Computed values

Task: estimate the r2SCAN+rVV10 result for CsSrTaS4 (P21/m, #11) (remark: has imaginary modes; without LO-TO splitting).
Answer: highest optical phonon frequency at Γ 452 cm⁻¹

Task: estimate the HSE06 + SOC result for free carriers (electrons) in Li8CeO6 (R-3, #148) (remark: The electrons are so heavy that they may hop rather than move in bands, which the calculation assumes).
Answer: peak thermoelectric power factor per relaxation time at 300 K 0.19 ×10¹⁰ W/(m K² s), peak thermoelectric power factor per relaxation time at 600 K 0.17 ×10¹⁰ W/(m K² s) and peak thermoelectric power factor per relaxation time at 900 K 0.21 ×10¹⁰ W/(m K² s)

Q: What does r2SCAN+rVV10 with HSE06 band edges give for O replacing Se in BiAl2Se4 (P4/nnc, #126) (under the most favorable growth conditions for the defect)?
A: The defect formation energy at the valence band maximum (q = 0) is 1.45 eV.

Q: What does r2SCAN+rVV10 give for a randomly mixed alloy of HgxRu1−xS (x = 0.933) (F-43m, #216)?
A: The enthalpy of formation is -0.16 eV per atom.

Q: What does PBEsol give for the Ba3IrO7(100) surface (P4/mbm, #127) (t_film = 3.9 Å)?
A: The mean density of states in a window of roughly ±0.2 eV centred on E_F is 0.537 states/eV per atom, the spin polarization around the Fermi energy is 60.35 % and the maximum spin magnetic moment on a single atom is 0.364 μ_B.

Task: estimate the r2SCAN result for Y2MnO2Se2 (P-4m2, #115).
Answer: occupation n_4d per Y atom 1.3, Y 4d-band center vs. VBM (occupied states) -3.50 eV, occupation n_3d per Mn atom 5.3, Mn 3d-band center vs. VBM (occupied states) -2.50 eV, occupation n_2p per O atom 4.9 and O 2p-band center vs. VBM (occupied states) -3.29 eV

Q: What does r2SCAN+rVV10 give for Tl3Y2NpTe6 (C2/m)?
A: The magnitude of the Np spin magnetic moment with spin-orbit coupling is 3.70 μ_B.

Q: What does r2SCAN give for CuAg2Al6 (Immm, #71)?
A: The plasma frequency is 6.79 eV, the root-mean-square Fermi velocity is 10.6 ×10⁵ m/s, the λ × ρ_0 is 12.1 ×10⁻¹⁶ Ω m², the plasma frequency along the direction where it is lowest is 5.93 eV, the ħω_p (max) is 7.42 eV and the ρ_0λ along the best axis is 10.0 ×10⁻¹⁶ Ω m².